r2SCAN run on tetragonal BiIn2Pt9 in P4/mmm, No. 123 finished: reflectance (450 nm) = 60 %, reflectance (550 nm) = 63 %, reflectance (633 nm) = 65 %, reflectance (650 nm) = 65 %